When Hf3Co2Cu2Au (No. 40) is calculated with PBEsol, the unit cell volume is 494.9 Å³, the number of formula units Z is 4 and the volume per atom is 15.46 Å³. When Ca2Mg3Ga (R-3m) is calculated with PBEsol, the unit cell volume (hexagonal axes) is 453.5 Å³, the number of atoms in the cell is 18 and the volume per atom is 25.20 Å³. When Nb3V2CN4 (No. 166) is calculated with LDA, the unit cell volume (hexagonal axes) is 288.6 Å³ and the number of formula units Z is 3. We ran r2SCAN+D3(BJ)-ATM on Cs2CdSeS (No. 46) and found that its unit cell volume (20 atoms) is 728.7 Å³. We ran r2SCAN+rVV10 on HgGa2S2 (No. 156) and found that its unit cell volume (5 atoms) is 116.2 Å³. We ran r2SCAN on AlTi4N4 (No. 87) and found that its unit cell volume is 184.9 Å³ and its number of atoms in the cell is 18. When Mn2CoCuSb2 (No. 115) is calculated with MACE-MPA-0 (machine-learned potential), the unit cell volume (6 atoms) is 106.4 Å³. We ran r2SCAN+SOC on Hf3TaBi2As2 (No. 156) and found that its unit cell volume is 175.1 Å³, its number of atoms in the cell is 8 and its volume per atom is 21.89 Å³. When Co3Sn4 (No. 166) is calculated with r2SCAN+rVV10, the unit cell volume (hexagonal axes, 21 atoms) is 370.9 Å³. We ran r2SCAN on CdSiO3 (cadmium metasilicate) (No. 148) and found that its unit cell volume (hexagonal axes, Z = 6) is 310.2 Å³ and its volume per atom is 10.34 Å³. When FeCuP (P4/nmm) is calculated with rev-vdW-DF2, the unit cell volume (6 atoms) is 72.23 Å³. We ran PET-MAD-S 1.6 (machine-learned potential) on Sc3Ru2Cu (No. 123) and found that its unit cell volume is 99.41 Å³ and its number of atoms in the cell is 6. We ran MACE-MPA-0 (machine-learned potential) on Nb2IrGe2 (No. 127) and found that its unit cell volume is 161.1 Å³ and its number of formula units Z is 2. When Ca2IrRhN2 (No. 47) is calculated with LDA, the unit cell volume (6 atoms) is 90.88 Å³ and the volume per atom is 15.15 Å³. When ScTaP2 (No. 156) is calculated with PBEsol, the unit cell volume (16 atoms) is 269.6 Å³. We ran HSE06 on Zr2Rh6B (No. 225) and found that its unit cell volume (Z = 4) is 507.7 Å³. We ran BLYP on MgY2NiAg (Cmmm) and found that its unit cell volume is 463.1 Å³ and its number of atoms in the cell is 20. We ran MACE-MPA-0 (machine-learned potential) on stannite Cu2MnSnS4 (I-42m) and found that its unit cell volume is 329.5 Å³, its number of formula units Z is 2 and its volume per atom is 20.60 Å³. When SrCaAuSb (F-43m) is calculated with N12, the unit cell volume is 440.4 Å³, the number of atoms in the cell is 16 and the volume per atom is 27.53 Å³. When RuCu8 (No. 139) is calculated with r2SCAN, the unit cell volume is 211.7 Å³ and the number of atoms in the cell is 18. When vacancy-ordered double perovskite rubidium hexachlorotitanate(IV) (No. 225) is calculated with PET-OMAD-S (machine-learned potential), the unit cell volume is 971.6 Å³, the number of formula units Z is 4 and the volume per atom is 26.99 Å³. When wurtzite aluminum monophosphide (No. 186) is calculated with PBE, the unit cell volume is 83.54 Å³ and the number of formula units Z is 2. We ran PBE on Na2BiNbO6 (No. 146) and found that its unit cell volume (hexagonal axes, Z = 3) is 392.8 Å³ and its volume per atom is 13.09 Å³. When TaCu2 (No. 63) is calculated with PET-OMat-S (machine-learned potential), the unit cell volume (Z = 4) is 168.8 Å³ and the volume per atom is 14.07 Å³.